Calculated properties

triclinic aluminum tantalum oxide AlTaO4 in P1; vdW-DF-C09; calculated smallest direct gap 2.900 eV
cubic zinc scandium sulfide ZnSc2S4 in Fd-3m; r²SCAN+rVV10; r2SCAN Boltzmann-transport lattice thermal conductivity κl along the best-conducting direction at room temperature 9.62 W/m·K
LaYScGaC in Pmmm, -0.8% biaxial strain in the (001) plane; PET-OMat-S (machine-learned potential); E_strained − E_unstrained 1.401 meV atom⁻¹; mean in-plane stress σ∥ (positive = tensile) -1.231 GPa
rhombohedral sodium uranium titanium oxide Na2UTiO6 in R3; DFT (r2SCAN); formation energy -2.95 eV/atom
triclinic C12H8IN3 in P-1; hybrid DFT (HSE06); calculated minimum direct energy gap 3.83 eV; calculated Eg^SOC 3.76 eV; calculated smallest same-k valence-to-conduction gap with SOC 3.82 eV
monoclinic potassium sodium vanadium oxide KNaV2O6 in C2/c; DFT (r2SCAN); mh* along a 7.7 m_e; hole effective mass along b 31 m_e
tetragonal intermetallic Zr5RuRh4 in P4/mmm; DFT (r2SCAN); electronic density of states at the Fermi level N(EF) 0.84 per eV per atom
triclinic magnesium tantalum oxide Mg2Ta2O7 in P-1; DFT (r2SCAN); mean phonon frequency ⟨ω⟩ for Mg atoms 329 cm⁻¹; mean phonon frequency ⟨ω⟩ for Ta atoms 183 cm⁻¹; mean phonon frequency ⟨ω⟩ for O atoms 460 cm⁻¹
monoclinic intermetallic La3In4Al2 in C2/m; DFT (r2SCAN); La-5d N(EF) per eV per La atom 0.78; La-4f N(EF) per eV per La atom 0.074; In-5s N(EF) per eV per In atom 0.030; In-5p N(EF) per eV per In atom 0.22; Al-3p N(EF) per eV per Al atom 0.21
clinobarylite (BaBe2Si2O7); DFT (r2SCAN); density 4.01 g/cc; formation energy ΔEcp relative to the most competing phases -39 meV atom⁻¹; cohesive energy Ec 6.40 eV/atom; vs measured: BaBe2Si2O7 (barylite, Pna21): density 3.99 g/cm³ (calculated from X-ray cell)
trigonal Y7In2CN4 in P-3m1, spin-orbit: if heavy; DFT (r2SCAN); α²F-weighted log-average phonon energy from r2SCAN, including any correction for SOC 9.4 meV; intrinsic London penetration depth from r²SCAN, with any correction for spin-orbit coupling 68 nm; intrinsic coherence length ξ0 (r²SCAN, SOC-corrected where applicable) 6513 nm; r2SCAN Fermi-surface spread of the superconducting gap Δk, including any spin-orbit correction 276 %; product λ⟨ω²⟩ of EPC constant and mean square phonon frequency in r2SCAN, with any SOC correction 142 meV²
glassy La2O3-Sc2O3-TiO2-ZrO2 (26.6 mol% La2O3, 23 mol% ZrO2 and 17.3 mol% Sc2O3, balance TiO2); r²SCAN+rVV10 (remark: a learned potential made the glass); mean Born effective charge (BEC) on lanthanum atoms 4.24 e; mean Born effective charge (BEC) on oxygen atoms -2.53 e; mean Born effective charge (BEC) on scandium atoms 3.78 e; mean Born effective charge (BEC) on titanium atoms 4.44 e; mean Born effective charge (BEC) on zirconium atoms 5.03 e
cubic calcium palladium titanium oxide CaPd3Ti4O12 in Im-3; r²SCAN with spin–orbit coupling; valence-band spin-splitting energy 0.00 meV; VB spin-splitting coefficient α 0.00 eV Å; conduction-band spin-orbit splitting ΔSO 0.028 eV; conduction-band spin splitting 0.00 meV; conduction band spin splitting parameter αc 0.00 eV Å
rhombohedral Cd4ZnSeTe4 in R3m; DFT (r2SCAN); frequency of the lowest Γ-point optical mode (negative values denote imaginary frequencies) 21.91 cm⁻¹; mean κ_lat (T = 300 K) 4.270 W/m·K; phonon thermal conductivity perpendicular to the c-axis at room temperature 4.401 W/m·K; average κL at room temperature (isotopically pure) 4.338 W/m·K
cubic intermetallic MgPdPtCu in F-43m; DFT (r2SCAN); compression modulus 153 GPa
monoclinic strontium manganese tungsten oxide Sr2MnWO6 in P2_1/c; r²SCAN+U; mean phonon frequency ⟨ω⟩ for Sr atoms 129 cm⁻¹; mean phonon frequency ⟨ω⟩ for Mn atoms 199 cm⁻¹; mean phonon frequency ⟨ω⟩ for W atoms 192 cm⁻¹; mean phonon frequency ⟨ω⟩ for O atoms 406 cm⁻¹
monoclinic K2Zn2Si8O19 in C2; DFT (r2SCAN); electron effective mass me* at 4° from the (001) normal 0.61 m_e; electron mass transverse to that direction 0.53 m_e
monoclinic Zr2Te3S3 in Pm; r²SCAN+rVV10; density 5.26 g/cc; formation energy ΔEcp relative to the most competing phases 177 meV atom⁻¹; cohesive energy Ec 4.64 eV/atom; density of states at the Fermi level 0.19 per eV per atom
Sr2ZnO2Br2 in C2/m, +1% biaxial strain in the (100) plane, other dimensions held; DFT (r2SCAN); frequency of the lowest Γ-point optical mode (negative values denote imaginary frequencies) 57.34 cm⁻¹; average electronic part of the relative permittivity 3.465; n_avg (long-wavelength limit, mean over directions) 1.861
orthorhombic cerium cobalt oxide CeCoO3 in Cmcm; r²SCAN+U; c-axis hole effective mass 1.7 m_e; mh* along a 3.7 m_e; hole effective mass along b 7.2 m_e
tetragonal TbSF in P4/nmm, free carriers (electrons); r²SCAN with spin–orbit coupling; S (300 K, doping 1e+18 cm⁻³) -386 μV K⁻¹; S (300 K, doping 1e+19 cm⁻³) -197 μV K⁻¹; S (300 K, doping 1e+20 cm⁻³) -60 μV K⁻¹
RuIr7 in Fm-3m, (110) surface; DFT (r2SCAN); surface formation energy 3.13 J m⁻²
orthorhombic scandium zirconium nitride ScZr2N2 in Immm; DFT (r2SCAN); compression modulus 163 GPa
Th3P4-type Th3Sb4, at T = 300 K; r²SCAN+rVV10; cubic anharmonic force as a percentage of the harmonic force at classical thermal displacements 15; percent of heat-carrying phonon scattering due to four-phonon processes 5; percentage contribution of tunneling to thermal conductivity 6
YCu4Ge2 in Cmmm; DFT (r2SCAN); elastic constant C44 68.7 GPa; elastic constant C55 40.0 GPa; elastic constant C66 68.5 GPa
trigonal CrWMo2C2N2 in P-3m1; MACE-MPA-0 (machine-learned potential); c44 161.7 GPa; ν_VRH 0.308; longitudinal sound velocity vl (polycrystalline) 8.017 km/s; S-wave velocity of the polycrystalline material 4.222 km/s; θD from elastic constants 658.5 K
KGaH4 in Pnma; DFT (r2SCAN); r2SCAN band gap before spin-orbit correction 5.56 eV
monoclinic Li4Co3Ti3Sn2O16 in Cm; r²SCAN+U; distance between the nearest lithium and oxygen atoms 1.78 Å; distance between the nearest cobalt and oxygen atoms 1.93 Å; distance between the nearest titanium and oxygen atoms 1.93 Å; distance between the nearest tin and oxygen atoms 2.01 Å
Zr3V2Ge3 in P63/mcm; DFT (r2SCAN); rigidity modulus 82.0 GPa; elastic modulus (E) 203 GPa; Poisson's ratio σ 0.24; density 7.05 g/cc; bulk modulus B 129 GPa; universal anisotropy index A^U 0.46
hexagonal strontium rhodium antimonide SrRh6Sb4 in P-6m2; DFT (r2SCAN); 400–700 nm absorption cross section per volume of a sphere in water in the small-particle limit 16 μm²/μm³; 700–1350 nm absorption cross section per volume of a sphere in water in the small-particle limit 5.0 μm²/μm³
cadmium(0001) (P6_3/mmc)/cadmium selenide (0001)A (P6_3mc) stack; r²SCAN+rVV10 (remark: this method failed a lab check: work of separation); work of separation 0.53 J m⁻²
orthorhombic lanthanum copper oxide La2Cu2O5 in Ima2; hybrid DFT (HSE06); calculated minimum direct energy gap 2.15 eV